First-principles data

## Li2O2 (lithium peroxide) (space group P4_2/mnm, no. 136)
r²SCAN results
isochoric heat capacity C_V at T = 50 K: 6.8 J/(mol K)
isochoric heat capacity C_V at T = 100 K: 24.0 J/(mol K)
isochoric heat capacity C_V at T = 200 K: 53.6 J/(mol K)
isochoric heat capacity C_V at T = 298 K: 71.2 J/(mol K)
isochoric heat capacity C_V at T = 600 K: 90.4 J/(mol K)
isochoric heat capacity C_V at T = 1000 K: 96.0 J/(mol K)
measured: Li2O2 (P63/mmc): heat capacity = 16.88 cal/(mol K) (298 K)

## CaAgTaS4 (space group Cmcm)
r2SCAN+rVV10 results
isochoric heat capacity C_V at T = 50 K: 59.5 J/(mol K)
isochoric heat capacity C_V at T = 100 K: 104.3 J/(mol K)
isochoric heat capacity C_V at T = 200 K: 144.2 J/(mol K)
isochoric heat capacity C_V at T = 298 K: 158.9 J/(mol K)
isochoric heat capacity C_V at T = 600 K: 170.1 J/(mol K)
isochoric heat capacity C_V at T = 1000 K: 172.9 J/(mol K)

## Co2FeGeO6 (space group R3, no. 146)
r2SCAN+U results
isochoric heat capacity C_V at T = 50 K: 13 J/(mol K)
isochoric heat capacity C_V at T = 100 K: 55 J/(mol K)
isochoric heat capacity C_V at T = 200 K: 135 J/(mol K)
isochoric heat capacity C_V at T = 298 K: 181 J/(mol K)
isochoric heat capacity C_V at T = 600 K: 228 J/(mol K)
isochoric heat capacity C_V at T = 1000 K: 241 J/(mol K)

## Ba2SrIn2O6 (space group I4/mmm, no. 139)
r²SCAN results
isochoric heat capacity C_V at T = 50 K: 66 J/(mol K)
isochoric heat capacity C_V at T = 100 K: 140 J/(mol K)
isochoric heat capacity C_V at T = 200 K: 209 J/(mol K)
isochoric heat capacity C_V at T = 298 K: 238 J/(mol K)
isochoric heat capacity C_V at T = 600 K: 264 J/(mol K)
isochoric heat capacity C_V at T = 1000 K: 271 J/(mol K)

## Rb2PdI2Br4 (space group I4/mmm)
r2SCAN+rVV10 results
isochoric heat capacity C_V at T = 50 K: 143.1 J/(mol K)
isochoric heat capacity C_V at T = 100 K: 189.9 J/(mol K)
isochoric heat capacity C_V at T = 200 K: 213.3 J/(mol K)
isochoric heat capacity C_V at T = 298 K: 219.6 J/(mol K)
isochoric heat capacity C_V at T = 600 K: 223.2 J/(mol K)
isochoric heat capacity C_V at T = 1000 K: 224.1 J/(mol K)

## InVF3 (space group Pm-3m)
r2SCAN+U results
isochoric heat capacity C_V at T = 50 K: 44.0 J/(mol K)
isochoric heat capacity C_V at T = 100 K: 75.0 J/(mol K)
isochoric heat capacity C_V at T = 200 K: 102.5 J/(mol K)
isochoric heat capacity C_V at T = 298 K: 112.5 J/(mol K)
isochoric heat capacity C_V at T = 600 K: 121.5 J/(mol K)
isochoric heat capacity C_V at T = 1000 K: 123.5 J/(mol K)

## BiTiRuO6 (space group P312, no. 149)
r²SCAN results
isochoric heat capacity C_V at T = 50 K: 33.3 J/(mol K)
isochoric heat capacity C_V at T = 100 K: 73.8 J/(mol K)
isochoric heat capacity C_V at T = 200 K: 138.6 J/(mol K)
isochoric heat capacity C_V at T = 298 K: 174.6 J/(mol K)
isochoric heat capacity C_V at T = 600 K: 209.7 J/(mol K)
isochoric heat capacity C_V at T = 1000 K: 218.7 J/(mol K)

## K2PtAs2 (space group Cmcm, no. 63)
r2SCAN+rVV10 results
isochoric heat capacity C_V at T = 50 K: 58.0 J/(mol K)
isochoric heat capacity C_V at T = 100 K: 95.5 J/(mol K)
isochoric heat capacity C_V at T = 200 K: 115.5 J/(mol K)
isochoric heat capacity C_V at T = 298 K: 120.5 J/(mol K)
isochoric heat capacity C_V at T = 600 K: 123.5 J/(mol K)
isochoric heat capacity C_V at T = 1000 K: 124.5 J/(mol K)

## AuAsO3 (space group C2/m)
r²SCAN results
isochoric heat capacity C_V at T = 50 K: 18.5 J/(mol K)
isochoric heat capacity C_V at T = 100 K: 38.5 J/(mol K)
isochoric heat capacity C_V at T = 200 K: 71.0 J/(mol K)
isochoric heat capacity C_V at T = 298 K: 91.0 J/(mol K)
isochoric heat capacity C_V at T = 600 K: 114.0 J/(mol K)
isochoric heat capacity C_V at T = 1000 K: 120.5 J/(mol K)

## AlMoO4 (space group Cmmm)
r2SCAN+U results
isochoric heat capacity C_V at T = 50 K: 7.2 J/(mol K)
isochoric heat capacity C_V at T = 100 K: 30.0 J/(mol K)
isochoric heat capacity C_V at T = 200 K: 76.8 J/(mol K)
isochoric heat capacity C_V at T = 298 K: 105.0 J/(mol K)
isochoric heat capacity C_V at T = 600 K: 135.0 J/(mol K)
isochoric heat capacity C_V at T = 1000 K: 144.0 J/(mol K)

## CuAsTe3 (space group Cmc2_1, no. 36)
r2SCAN+rVV10 results
isochoric heat capacity C_V at T = 50 K: 62.5 J/(mol K)
isochoric heat capacity C_V at T = 100 K: 100.0 J/(mol K)
isochoric heat capacity C_V at T = 200 K: 117.5 J/(mol K)
isochoric heat capacity C_V at T = 298 K: 121.5 J/(mol K)
isochoric heat capacity C_V at T = 600 K: 124.0 J/(mol K)
isochoric heat capacity C_V at T = 1000 K: 124.5 J/(mol K)

## DyCu4Al8 (space group I4/mmm)
r²SCAN results
isochoric heat capacity C_V at T = 50 K: 56 J/(mol K)
isochoric heat capacity C_V at T = 100 K: 161 J/(mol K)
isochoric heat capacity C_V at T = 200 K: 261 J/(mol K)
isochoric heat capacity C_V at T = 298 K: 292 J/(mol K)
isochoric heat capacity C_V at T = 600 K: 316 J/(mol K)
isochoric heat capacity C_V at T = 1000 K: 321 J/(mol K)

## Pd5Cu5B2 (space group F-43m)
r²SCAN results
isochoric heat capacity C_V at T = 50 K: 82 J/(mol K)
isochoric heat capacity C_V at T = 100 K: 178 J/(mol K)
isochoric heat capacity C_V at T = 200 K: 250 J/(mol K)
isochoric heat capacity C_V at T = 298 K: 274 J/(mol K)
isochoric heat capacity C_V at T = 600 K: 292 J/(mol K)
isochoric heat capacity C_V at T = 1000 K: 296 J/(mol K)

## Ti5CuSb3 (space group P6_3/mcm, no. 193)
r²SCAN results
isochoric heat capacity C_V at T = 50 K: 51.3 J/(mol K)
isochoric heat capacity C_V at T = 100 K: 130.5 J/(mol K)
isochoric heat capacity C_V at T = 200 K: 192.6 J/(mol K)
isochoric heat capacity C_V at T = 298 K: 208.8 J/(mol K)
isochoric heat capacity C_V at T = 600 K: 220.5 J/(mol K)
isochoric heat capacity C_V at T = 1000 K: 223.2 J/(mol K)

## Ba5Zn2(BO3)4F2 (space group C2/c, no. 15)
r²SCAN results
isochoric heat capacity C_V at T = 50 K: 123 J/(mol K)
isochoric heat capacity C_V at T = 100 K: 255 J/(mol K)
isochoric heat capacity C_V at T = 200 K: 382 J/(mol K)
isochoric heat capacity C_V at T = 298 K: 450 J/(mol K)
isochoric heat capacity C_V at T = 600 K: 552 J/(mol K)
isochoric heat capacity C_V at T = 1000 K: 592 J/(mol K)

## Y2Sn5 (space group Pmmn, no. 59)
r²SCAN results
isochoric heat capacity C_V at T = 50 K: 84.0 J/(mol K)
isochoric heat capacity C_V at T = 100 K: 140.0 J/(mol K)
isochoric heat capacity C_V at T = 200 K: 164.5 J/(mol K)
isochoric heat capacity C_V at T = 298 K: 170.1 J/(mol K)
isochoric heat capacity C_V at T = 600 K: 173.6 J/(mol K)
isochoric heat capacity C_V at T = 1000 K: 174.3 J/(mol K)

## BaRh2P2 (space group I4/mmm, no. 139)
r²SCAN results
isochoric heat capacity C_V at T = 50 K: 35.0 J/(mol K)
isochoric heat capacity C_V at T = 100 K: 70.0 J/(mol K)
isochoric heat capacity C_V at T = 200 K: 103.5 J/(mol K)
isochoric heat capacity C_V at T = 298 K: 114.0 J/(mol K)
isochoric heat capacity C_V at T = 600 K: 122.0 J/(mol K)
isochoric heat capacity C_V at T = 1000 K: 123.5 J/(mol K)

## VSb3Se8 (space group R-3m, no. 166)
r2SCAN+rVV10 results
isochoric heat capacity C_V at T = 50 K: 109 J/(mol K)
isochoric heat capacity C_V at T = 100 K: 214 J/(mol K)
isochoric heat capacity C_V at T = 200 K: 272 J/(mol K)
isochoric heat capacity C_V at T = 298 K: 287 J/(mol K)
isochoric heat capacity C_V at T = 600 K: 296 J/(mol K)
isochoric heat capacity C_V at T = 1000 K: 298 J/(mol K)

## Ru2Al3 (space group I4/mmm, no. 139)
r²SCAN results
isochoric heat capacity C_V at T = 50 K: 13.0 J/(mol K)
isochoric heat capacity C_V at T = 100 K: 48.5 J/(mol K)
isochoric heat capacity C_V at T = 200 K: 92.5 J/(mol K)
isochoric heat capacity C_V at T = 298 K: 108.0 J/(mol K)
isochoric heat capacity C_V at T = 600 K: 120.5 J/(mol K)
isochoric heat capacity C_V at T = 1000 K: 123.0 J/(mol K)

## cubic K2LiAlF6 (space group Fm-3m)
r²SCAN results
isochoric heat capacity C_V at T = 50 K: 32 J/(mol K)
isochoric heat capacity C_V at T = 100 K: 98 J/(mol K)
isochoric heat capacity C_V at T = 200 K: 176 J/(mol K)
isochoric heat capacity C_V at T = 298 K: 209 J/(mol K)
isochoric heat capacity C_V at T = 600 K: 238 J/(mol K)
isochoric heat capacity C_V at T = 1000 K: 245 J/(mol K)

## cubic thulium oxide (Tm2O3)
r²SCAN results
isochoric heat capacity C_V at T = 50 K: 18.0 J/(mol K)
isochoric heat capacity C_V at T = 100 K: 44.0 J/(mol K)
isochoric heat capacity C_V at T = 200 K: 81.5 J/(mol K)
isochoric heat capacity C_V at T = 298 K: 100.0 J/(mol K)
isochoric heat capacity C_V at T = 600 K: 117.5 J/(mol K)
isochoric heat capacity C_V at T = 1000 K: 122.0 J/(mol K)
measured: heat capacity = 116.7 J/(mol K) (298 K)

## KLiTiF6 (space group P312, no. 149)
r²SCAN results
isochoric heat capacity C_V at T = 50 K: 45.9 J/(mol K)
isochoric heat capacity C_V at T = 100 K: 97.2 J/(mol K)
isochoric heat capacity C_V at T = 200 K: 157.5 J/(mol K)
isochoric heat capacity C_V at T = 298 K: 186.3 J/(mol K)
isochoric heat capacity C_V at T = 600 K: 213.3 J/(mol K)
isochoric heat capacity C_V at T = 1000 K: 220.5 J/(mol K)

## MnVF4 (space group P2_1/c, no. 14)
r2SCAN+U results
isochoric heat capacity C_V at T = 50 K: 22.8 J/(mol K)
isochoric heat capacity C_V at T = 100 K: 61.8 J/(mol K)
isochoric heat capacity C_V at T = 200 K: 109.8 J/(mol K)
isochoric heat capacity C_V at T = 298 K: 128.4 J/(mol K)
isochoric heat capacity C_V at T = 600 K: 144.0 J/(mol K)
isochoric heat capacity C_V at T = 1000 K: 147.6 J/(mol K)

## Fe3(PO4)2·8H2O (space group C2/m, no. 12)
r2SCAN+U+rVV10 results
isochoric heat capacity C_V at T = 50 K: 59 J/(mol K)
isochoric heat capacity C_V at T = 100 K: 189 J/(mol K)
isochoric heat capacity C_V at T = 200 K: 363 J/(mol K)
isochoric heat capacity C_V at T = 298 K: 477 J/(mol K)
isochoric heat capacity C_V at T = 600 K: 655 J/(mol K)
isochoric heat capacity C_V at T = 1000 K: 755 J/(mol K)